Task: estimate the r2SCAN result for YNi4Sn (Cmmm).
Answer: bulk modulus 148 GPa

Task: estimate the HSE06 result for triclinic Fe13O15 (P-1, #2).
Answer: calculated band gap 1.93 eV

Q: What does PBEsol+SOC give for Mg2Pt (I4/mcm)?
A: The Drude plasma frequency in the a direction is 4.9 eV and the ωp (E ∥ c) is 3.9 eV.

Q: What does PBEsol+SOC give for CeAs5 (P21/m) (at 4.5 GPa)?
A: The net magnetization is 0.02 μB/atom.

Task: estimate the HSE06+SOC result for free holes in monoclinic Sr6Mg7H26 (C2/m, #12).
Answer: maximum power factor per unit relaxation time (PF/τ) at room temperature 9.7 ×10¹⁰ W/(m K² s), maximum power factor per unit relaxation time (PF/τ) at 600 K 14 ×10¹⁰ W/(m K² s) and maximum power factor per unit relaxation time (PF/τ) at 900 K 16 ×10¹⁰ W/(m K² s)

Q: What does PBEsol give for tetragonal CaNbNO2 (I4cm, #108)?
A: The average electronic part of the relative permittivity is 6.864 and the long-wavelength refractive index n∞ averaged over polarisation directions is 2.620.

Task: estimate the r2SCAN+U result for FeSbO2F2 (C2/c) (at 600 K).
Answer: median mean free path Λ of thermal energy carriers 12 nm, median group velocity of heat-carrying phonons 2.7 km s⁻¹ and median relaxation time τ of the heat carriers 4.3 ps

Q: What does r2SCAN give for monoclinic Ti2Cr2C3 (C2/m, #12)?
A: The enthalpy of formation is -0.54 eV atom⁻¹.

Q: What does PBEsol give for Pb4SiGe3 (Pmm2)?
A: The enthalpy of formation is 0.26 eV atom⁻¹.

Q: What does r2SCAN+rVV10 give for trigonal KCuZrCl6 (P-31c, #163)?
A: The distance to the convex hull is 55 meV per atom, the E_coh is 3.95 eV atom⁻¹ and the theoretical density is 2.77 g/cm3.

Q: What does r2SCAN give for Ni6Pd2N (Fm-3m)?
A: The saturation magnetisation μ_0M_s is 0.53 T and the spin polarization at EF is -53 %.

Task: estimate the r2SCAN+rVV10 result for trigonal RbNaTcCl6 (P-31c, #163).
Answer: avg. Bader charge (Rb) 0.89 e, avg. Bader charge (Na) 0.88 e, avg. Bader charge (Tc) 1.75 e and avg. Bader charge (Cl) -0.59 e

Task: estimate the r2SCAN result for tetragonal Ba5Ga2Bi (I4/mcm, #140) (remark: metallic, and in good metals electrons carry most of the heat).
Answer: B/G 1.68, longitudinal sound velocity vL 2.79 km s⁻¹, sound velocity vT (shear mode) 1.61 km s⁻¹, average sound speed v_avg 1.78 km s⁻¹, θ_Debye 153 K and κ_min 0.28 W/(m K)

Q: What does r2SCAN give for monoclinic Ca3AgZn3 (C2/m, #12)?
A: The shear modulus G is 15.9 GPa, the modulus of elasticity is 42.3 GPa, the Poisson ratio (ν) is 0.33, the theoretical density is 4.13 g/cm3, the bulk modulus B is 41.6 GPa and the elastic anisotropy index Aᵁ is 0.88.

Task: estimate the the study of adsorption in HSE06+D4 (starting from r2SCAN's structures) result for anti-Ruddlesden-Popper Ca4Sb2O (001) (I4/mmm, #139).
Answer: CO adsorption energy (HSE06+D4) -0.46 eV

Q: What does r2SCAN+rVV10 give for RbReO2F4 (P-421m)?
A: The exfoliation energy is 11.1 meV/Å^2, the exfoliation energy per atom is 23 meV per atom, the monolayer ionization energy is 9.24 eV and the electron affinity of the monolayer is 5.44 eV.

Q: What does r2SCAN give for tetragonal ZrInSe (P4/nmm, #129)?
A: The e-ph resistivity at room temperature (I ∥ ab) is 18.09 micro-ohm cm, the phonon resistivity ρph parallel to c at room temperature is 262.9 micro-ohm cm, the λep is 0.453 and the electronic mean free path ℓ at room temperature is 8.135 nm.

Q: What does r2SCAN and r2SCAN+rVV10 give for orthorhombic Ga2Se3?
A: The largest linear electro-optic coefficient is 6.10 pm/V, the maximum n³r is 111 pm/V and the maximum n³r/ε with ε along the applied field is 10.2 pm/V.

Task: estimate the HSE06 result for orthorhombic CaMg2Ti2O7 (Cmc21, #36).
Answer: calculated band gap 4.21 eV

Task: estimate the r2SCAN result for tetragonal Be2GeS4 (I-4, #82).
Answer: net magnetization 0.00 μB/atom

Q: What does r2SCAN give for trigonal Cs3V5O14 (P31m, #157)?
A: The mean Cs Bader volume is 34.9 Å3, the mean V Bader volume is 7.5 Å3 and the mean O Bader volume is 16.8 Å3.

Task: estimate the HSE06 result for cubic Cs4NaU3O12 (Im-3m, #229).
Answer: calculated band gap in one spin channel 4.08 eV

Q: What does r2SCAN give for hexagonal SrCdSn (P63mc, #186)?
A: The average DOS within approximately ±0.2 eV of the Fermi level is 0.061 states/eV per atom.

Task: estimate the r2SCAN+rVV10 result for trigonal BiGeTe3 (0001) (P-31m, #162).
Answer: valence band maximum below the vacuum level 5.25 eV

Q: What does r2SCAN+rVV10 give for cubic Au(111) deposited on orthorhombic SnWO4(100), coincidence cell 2 (remark: this method failed a lab check: work of separation)?
A: The work of separation is 0.583 J/m^2.

Q: What does r2SCAN+SOC give for orthorhombic Li2CuNbS4 (Pmn21, #31)?
A: The VB spin splitting is 50 meV and the spin splitting of the conduction band is 2 meV.

Task: estimate the r2SCAN result for orthorhombic La3Rh2InGa2 (Amm2, #38) (remark: doubtful: the reference from which the result counts may be unsound).
Answer: ΔE_mix vs. P-62m La3Rh2In3 and P-62m La3Rh2Ga3 -7.343 meV per atom

Q: What does r2SCAN+U give for monoclinic Mn3O2F4 (C2/m, #12)?
A: The enthalpy of formation is -2.54 eV atom⁻¹.

Task: estimate the r2SCAN result for BaAg4Sb2 (P42/mnm).
Answer: number of 5p electrons per barium atom in filled states 6.0, occupied Ba 5p band center relative to the Fermi level -13.54 eV, number of 4d electrons per silver atom in filled states 9.9, occupied Ag 4d band center relative to the Fermi level -4.82 eV, number of 5s electrons per antimony atom in filled states 1.8 and occupied Sb 5s band center relative to the Fermi level -9.39 eV

Q: What does r2SCAN shifted to the HSE06 gap give for orthorhombic K2NpF6 (Immm, #71)?
A: The energy at which direct absorption first reaches 1 per micrometre is 4.45 eV, the calculated optical absorption onset relative to Eg is 0.46 eV, the energy at which direct absorption first reaches 10 per micrometre is 7.29 eV, the direct absorption coefficient at 589 nm is 0.00 per μm and the photovoltaic efficiency limit of a 0.5 μm film from direct optical transitions is 0.0 %.

Q: What does r2SCAN give for monoclinic Sr9Ho2Bi2Se9 (C2/m, #12) (remark: 4f moments left out)?
A: The net magnetization is 0.00 μB/atom.

Task: estimate the r2SCAN+rVV10 result for Hf4NbSe5Te5 (P3m1).
Answer: average DOS within approximately ±0.4 eV of the Fermi level 0.291 states/eV per atom